Simulation summary

Task: estimate the r²SCAN result for a neutral O-site vacancy (VO) in Ta7LuO19 (P-6c2) (4h site at (1/3, 2/3, 0.17), O-rich conditions).
Answer: formation energy of the unrelaxed defect 5.53 eV and variation of the total magnetic moment 0.0 μB